First-principles data

AuCuAgI2Br2 [C2, #5] (1 + 1 superlattice) was studied in r2SCAN, where its atomic volume equals 30.8 Å^3/atom.

Within r2SCAN, C6H16Cl2N2 [P21/c, #14] is found to have a r²SCAN energy gap without spin-orbit interaction of 6.14 eV.

Within r2SCAN, BaLaCuTiO6 [Pmma] (remark: With all its spins parallel, the crystal lies 88 meV per spin above this order in r2SCAN, which is far less than in the model. So its spins don't follow the model, and none of these values can be relied on) is found to have a T_N of 519 K, a magnetic transition temperature from mean-field theory (MFT) of 870 K, a Curie–Weiss θ of -714 K, a magnon bandwidth of 637 meV and a maximum magnon velocity of 170 km/s.

ReCa2N3 [C2/c, #15] was studied in r2SCAN, where its mean atoms-in-molecules (AIM) basin volume for Ca equals 12.2 Å^3, its mean atoms-in-molecules (AIM) basin volume for Re equals 14.0 Å^3 and its mean atoms-in-molecules (AIM) basin volume for N equals 15.3 Å^3.

Within PET-MAD-S 1.6 (machine-learned potential), AuSr2 [Pnnm, #58] (+2.4% biaxial strain in the (010) plane, other dimensions held) is found to have a strain energy of 6.581 meV atom⁻¹ and an average of the two in-plane principal stresses (tension taken as positive) of 1.006 GPa.

Within r2SCAN, Y2Sr3Ge3O12 [Ia-3d, #230] is found to have a position of the strongest infrared absorption band of 641 cm^-1, an integrated intensity of the strongest infrared absorption band of 2737 km/mol, a combined IR intensity of all vibrational modes of 13394 km/mol and a wavenumber of the highest-lying longitudinal polar phonon of 769 cm^-1.

AuV [P4/mmm, #123] was studied in r2SCAN, where its net spin moment equals 0.00 Bohr magnetons per atom.

K3Ni(CO3)(PO4) [Pmmn] was studied in HSE06, where its largest absolute integrated magnetization in any Ni atomic sphere equals 1.74 μ_B.

The (10-14) surface of MgTiN2 [R-3m] was studied in r2SCAN, where its surface ionisation energy equals 4.31 eV.

Within r2SCAN, YAuPb [F-43m] is found to have a volume-normalised absorption cross-section of a small spherical particle in water over 400–700 nm of 13 μm²/μm³ and a volume-normalised absorption cross-section of a small spherical particle in water over 700–1350 nm of 2.0 μm²/μm³.

Pt3Ta [P21/m, #11] was studied in BLYP, where its E_form equals -0.70 eV/atom.

the Ti3Mg2O8(100) surface [C2/m, #12] (terminated by Mg over 4 O, from the bulk band edges) was studied in HSE06, where its surface ionisation energy equals 6.68 eV.

rhombohedral La2NiMnO6 [R-3] was studied in r2SCAN+U shifted to the HSE06 gap, where its long-wavelength index of refraction equals 2.38, its ion-clamped dielectric constant equals 5.68, its optical constant n at 589 nm equals 2.53, its birefringence in the long-wavelength limit equals 0.044, its birefringence at a wavelength of 589 nm equals 0.047 and its Abbe number equals 11.

Within HSE06, RhAlLi4O6 [C2, #5] is found to have a theoretical VBM–CBM gap of 1.03 eV.

Within the study of adsorption in HSE06+D4 (starting from r2SCAN's structures), the (112) surface of LaAg2Al2 [P4/nmm] is found to have a HSE06+D4 adsorption energy of oxygen of -2.27 eV.

ZnNi2Sc3 [P4/mmm, #123] was studied in PBEsol+DMFT, where its maximum dynamically screened moment of a d shell in the paramagnetic state equals 0.068 μ_B, its maximum short-time (τ = 0) d-shell moment equals 1.011 μ_B and its ratio of the quasiparticle effective mass to the band mass equals 1.106.

the Li2CN2(101) surface [I4/mmm, #139] was studied in r2SCAN+rVV10, where its surface ionisation energy equals 4.67 eV.

Rh9NiV2 [P4/mmm, #123] was studied in r2SCAN, where its atomic volume equals 13.3 Å^3/atom.

Ia-3 Y2O3(110) on Fm-3m Rb2TeCl6(110) was studied in r2SCAN+rVV10 with HSE06 band edges, where its valence band offset E_v(Y2O3) − E_v(Rb2TeCl6) equals 0.24 eV and its conduction band offset E_c(Y2O3) − E_c(Rb2TeCl6) equals 2.85 eV.

In experiments on MoAlB (Cmcm), the density is 6.373 g/cm³. MoAlB MAB phase [Cmcm] was studied in r2SCAN, where its crystallographic density D_x equals 6.41 g/cm3, its energy relative to the most stable decomposition products equals -44 meV atom⁻¹, its cohesion energy equals 5.62 eV/atom and its DOS(E_F) equals 0.22 per eV per atom.

Within r2SCAN, Ag2GaAlO4 [P-3m1] (at 300 K) is found to have a median mean free path of heat-carrying phonons of 44 nm, a median speed of heat-carrying phonons of 3.9 km/s and a τ_median of heat-conducting phonons of 12 ps.

the La2CaSb2(110) surface [I4/mmm, #139] was studied in r2SCAN+rVV10, where its specific surface energy equals 0.56 J/m^2.

zeta-Fe2N-type CV2 (+2% uniaxial strain along [100]) was studied in PET-OMAD-S (machine-learned potential), where its strain energy equals 3.630 meV atom⁻¹ and its uniaxial tensile stress (negative in compression) equals 5.400 GPa.

the 2D heterostructure phosphorene/WSTe was studied in r2SCAN+rVV10 with HSE06 band edges (remark: this method failed a lab check: barrier for holes), where its valence band offset E_v(WSTe) − E_v(phosphorene) equals 0.692 eV.

Within r2SCAN, Ca3Mg4Ga4 [Immm] is found to have a Mg-site V_zz of -0.56 ×10²¹ V/m², a Mg quadrupolar asymmetry parameter η_Q of 0.40, an absolute value of eQV_zz/h at the magnesium nucleus of 2.70 MHz and a highest ν_NQR(Mg) of 0.786 MHz.

Experimentally, unstrained Cu3PS4 (Pmn21) has a highest zone-centre phonon of 539 cm⁻¹ (298 K, A' mode, IR and Raman). Within PBEsol, enargite-type Cu3PS4 (+1.6% biaxial strain in the (001) plane, other dimensions held) (remark: without LO-TO splitting) is found to have a highest phonon wavenumber at q = 0 (without LO–TO splitting) of 471 cm^-1.

ZnNiNb [P63/mmc, #194] was studied in r2SCAN, where its bulk elastic modulus equals 180 GPa.

Within r2SCAN, the (001) surface of Ba2CaCu2HgO6 [P4/mmm] (ending in O over Ba, from the bulk band edges) is found to have an E_vac − E_CBM of 2.65 eV.

Within r2SCAN shifted to the HSE06 gap, Li4CuO3 [Cc] is found to have a direct absorption edge (α = 1 μm⁻¹) of 3.16 eV, a theoretical energy difference ΔE (absorption onset minus band gap) of 0.02 eV, a direct absorption edge (α = 10 μm⁻¹) of 3.42 eV, a coefficient of direct absorption for 589 nm light of 0.00 per μm and a theoretical maximum power conversion efficiency of a 0.5 μm thick solar cell from direct absorption of 3.0 %.

Within HSE06, a v_Al center in non-crystalline Zr0.1818Al0.1818O0.6364 (mean over sites) (remark: this method missed its lab check; a learned potential made the glass) is found to have a vertical transition level (-2 → -3) relative to the valence band maximum of 3.64 eV and an energy separation from the vertical -2 → -3 level up to the conduction band edge of 1.63 eV.

Within HSE06, NpAgH2Cl8 [P-1, #2] is found to have a theoretical VBM–CBM gap of 1.54 eV.

Ru5Mg2SiP2 [P4/mbm, #127] was studied in r2SCAN, where its plasma energy equals 3.52 eV, its rms band velocity at the Fermi level equals 3.81 ×10⁵ m/s, its ρ·λ equals 18.2 ×10⁻¹⁶ Ω m², its ħω_p,min equals 2.78 eV, its largest principal value of ω_p equals 4.66 eV and its best-axis ρλ equals 10.6 ×10⁻¹⁶ Ω m².